Computed values

| crystal | space group | method | result |
|---|---|---|---|
| K2TiWN4 | No. 82 | MACE-MPA-0 (machine-learned potential) | unit cell volume (Z = 2) 287.8 Å³; volume per atom 17.99 Å³ |
| NaLuO2 | No. 166 | PBE+U | cell volume (hexagonal axes, 12 atoms) 162.6 Å³; volume per atom 13.55 Å³ |